{"formula": "Eu2AgTe4", "sg": "P-4m2", "xc": "r2SCAN+rVV10", "energy above hull [meV/atom]": 0.0, "cohesive energy [eV/atom]": 3.74, "states at Fermi level [per eV per atom]": 0.79, "unenhanced Sommerfeld coefficient [mJ/(mol K²)]": 13.02, "density [g/cm³]": 7.37, "formation energy with spin-orbit coupling [eV/atom]": -1.172}
{"formula": "Ba₃GaO", "sg": "Pm3̄m, No. 221", "xc": "r2SCAN+rVV10", "energy above hull [meV/atom]": 22, "cohesive energy [eV/atom]": 3.84, "states at Fermi level [per eV per atom]": 0.70, "unenhanced Sommerfeld coefficient [mJ/(mol K²)]": 8.20, "density [g/cm³]": 5.25}
{"formula": "Zr₂FeIn", "sg": "P4/mmm, No. 123", "xc": "PBEsol+DMFT", "electronic heat capacity coefficient γ [mJ/(mol K²)]": 18.776}
{"formula": "PrAgAl₂", "sg": "R3̄m, No. 166", "xc": "r²SCAN", "energy above hull [meV/atom]": 16, "states at Fermi level [per eV per atom]": 0.55, "unenhanced Sommerfeld coefficient [mJ/(mol K²)]": 5.20, "density [g/cm³]": 6.05}
{"formula": "CrTiSbO₆", "sg": "P4₂nm, No. 102", "xc": "r2SCAN+U", "isochoric heat capacity (50 K) [J/(mol K)]": 11.7, "isochoric heat capacity (100 K) [J/(mol K)]": 48.6, "isochoric heat capacity (200 K) [J/(mol K)]": 118.8, "isochoric heat capacity (298 K) [J/(mol K)]": 160.2, "isochoric heat capacity (600 K) [J/(mol K)]": 204.3, "isochoric heat capacity (1000 K) [J/(mol K)]": 216.9}
{"formula": "NiRhPt₂", "sg": "P4/mmm, No. 123", "xc": "r²SCAN", "energy above hull [meV/atom]": 29, "cohesive energy [eV/atom]": 5.43, "states at Fermi level [per eV per atom]": 1.22, "unenhanced Sommerfeld coefficient [mJ/(mol K²)]": 11.52, "density [g/cm³]": 16.49, "formation energy with spin-orbit coupling [eV/atom]": -0.064}
{"formula": "GaAl₂N₂Sb", "sg": "P2₁, No. 4", "xc": "PET-OMAD-S (machine-learned potential)", "lowest optical phonon at the zone centre (negative if imaginary) [cm⁻¹]": 101.9, "mean linear thermal expansion coefficient at 300 K [10⁻⁶/K]": 5.757, "mean Grüneisen parameter at 300 K": 0.944, "heat capacity at constant pressure at 300 K [J/(mol K)]": 118.56, "entropy at 298.15 K [J/(mol K)]": 123.24}
{"formula": "NdMn₁₂", "sg": "I4̄m2, No. 119", "xc": "r²SCAN", "energy above hull [meV/atom]": 9, "states at Fermi level [per eV per atom]": 0.43, "unenhanced Sommerfeld coefficient [mJ/(mol K²)]": 13.3, "density [g/cm³]": 6.27, "net moment without 4f moments [μB per formula unit]": 0.00}
{"formula": "DyS₂", "sg": "P4/nmm, No. 129", "lab value": "DyS2 (tetragonal): density 6.48 g/cm³", "xc": "r²SCAN", "energy above hull [meV/atom]": 79, "states at Fermi level [per eV per atom]": 0.13, "unenhanced Sommerfeld coefficient [mJ/(mol K²)]": 0.90, "density [g/cm³]": 6.40}
{"formula": "LaRhZn₃", "sg": "P2₁/m, No. 11", "xc": "r²SCAN", "energy above hull [meV/atom]": 91, "cohesive energy [eV/atom]": 3.22, "states at Fermi level [per eV per atom]": 0.47, "unenhanced Sommerfeld coefficient [mJ/(mol K²)]": 5.50, "density [g/cm³]": 7.98}
{"formula": "Ni₂GaAl₂", "sg": "P3̄m1, No. 164", "xc": "r²SCAN", "energy above hull [meV/atom]": 10, "cohesive energy [eV/atom]": 4.43, "states at Fermi level [per eV per atom]": 0.25, "unenhanced Sommerfeld coefficient [mJ/(mol K²)]": 2.95, "density [g/cm³]": 5.91}
{"formula": "V₂CSn MAX phase", "sg": "P6₃/mmc, No. 194", "xc": "PBEsol+DMFT", "electronic heat capacity coefficient γ [mJ/(mol K²)]": 8.676}
{"formula": "SnIrS₄", "sg": "P2/m, No. 10", "xc": "r2SCAN+rVV10", "energy above hull [meV/atom]": 88, "cohesive energy [eV/atom]": 4.33, "states at Fermi level [per eV per atom]": 0.57, "unenhanced Sommerfeld coefficient [mJ/(mol K²)]": 8.04, "density [g/cm³]": 5.97, "formation energy with spin-orbit coupling [eV/atom]": -0.439}
{"formula": "gamma-MoC", "case": "+5.4% shear strain between [0001] and [11-20]", "lab value": "unstrained MoC (phase not stated): Sommerfeld coefficient 4.4 mJ/(mol K²) (nearly stoichiometric, composition closest to 1:1)", "xc": "PBEsol+DMFT", "electronic heat capacity coefficient γ [mJ/(mol K²)]": 1.090}
{"formula": "Pd₂PtGa", "sg": "Fmmm, No. 69", "xc": "r²SCAN", "energy above hull [meV/atom]": 8, "cohesive energy [eV/atom]": 4.67, "states at Fermi level [per eV per atom]": 0.57, "unenhanced Sommerfeld coefficient [mJ/(mol K²)]": 5.36, "density [g/cm³]": 13.35, "formation energy with spin-orbit coupling [eV/atom]": -0.479}
{"formula": "RuB", "sg": "P6̄m2, No. 187", "xc": "r2SCAN, harmonic", "ratio of the lowest phonon gap's upper edge to its lower (1 if there is no gap) by r2SCAN": 1.36, "zero-point energy by r2SCAN [meV per atom]": 72.5, "vibrational entropy at 298 K by r2SCAN [J/(mol K)]": 31.6}
{"formula": "HfMoS₃Te", "sg": "P3m1, No. 156", "case": "at 3 GPa", "xc": "PBEsol+DMFT", "electronic heat capacity coefficient γ [mJ/(mol K²)]": 8.118}
{"formula": "LiCu6Al", "sg": "P-6m2", "xc": "r²SCAN", "energy above hull [meV/atom]": 0.0, "cohesive energy [eV/atom]": 3.69, "states at Fermi level [per eV per atom]": 0.25, "unenhanced Sommerfeld coefficient [mJ/(mol K²)]": 4.72, "density [g/cm³]": 7.28}
{"formula": "LiCl₂F₈", "sg": "C2/c, No. 15", "xc": "r2SCAN+rVV10", "energy above hull [meV/atom]": 91, "cohesive energy [eV/atom]": 2.12, "states at Fermi level [per eV per atom]": 0.25, "unenhanced Sommerfeld coefficient [mJ/(mol K²)]": 6.5, "density [g/cm³]": 2.66}
{"formula": "LaRuGe", "sg": "P4/nmm", "xc": "PBEsol+DMFT", "electronic heat capacity coefficient γ [mJ/(mol K²)]": 5.700}
{"formula": "ZrIrPdAl", "sg": "F4̄3m, No. 216", "xc": "PBEsol+DMFT", "electronic heat capacity coefficient γ [mJ/(mol K²)]": 4.636}
{"formula": "Ta₂NiSe₇", "sg": "C2/m, No. 12", "xc": "r2SCAN+rVV10", "energy above hull [meV/atom]": 10, "cohesive energy [eV/atom]": 4.75, "states at Fermi level [per eV per atom]": 0.12, "unenhanced Sommerfeld coefficient [mJ/(mol K²)]": 2.7, "density [g/cm³]": 7.48, "formation energy with spin-orbit coupling [eV/atom]": -0.694}
{"formula": "KHg(CN)₂Cl·H₂O", "sg": "Pnma, No. 62", "xc": "r2SCAN+rVV10", "isochoric heat capacity (50 K) [J/(mol K)]": 66, "isochoric heat capacity (100 K) [J/(mol K)]": 116, "isochoric heat capacity (200 K) [J/(mol K)]": 165, "isochoric heat capacity (298 K) [J/(mol K)]": 185, "isochoric heat capacity (600 K) [J/(mol K)]": 206, "isochoric heat capacity (1000 K) [J/(mol K)]": 221}
{"formula": "VW₅Mo₂", "sg": "I4/mmm, No. 139", "xc": "r²SCAN", "energy above hull [meV/atom]": 11, "cohesive energy [eV/atom]": 7.02, "states at Fermi level [per eV per atom]": 0.43, "unenhanced Sommerfeld coefficient [mJ/(mol K²)]": 8.08, "density [g/cm³]": 15.58, "formation energy with spin-orbit coupling [eV/atom]": -0.042}